Task: estimate the r2SCAN+rVV10 result for the scandium phosphate (100)/molybdenum diselenide (0001) interface.
Answer: work of separation 0.338 J/m², shortest nearest-neighbour distance across the interface 3.09 angstrom and interfacial dipole energy 0.125 eV

Q: What does r2SCAN's bands fitted to HSE06's (with spin-orbit coupling) give for SSe<sub>8</sub> (P1, triclinic) (temperature: 600, bands: hse06, carriers: holes, doping: 19)?
A: The bandgap of the input band structure (HSE06 with SOC) is 2.00 eV.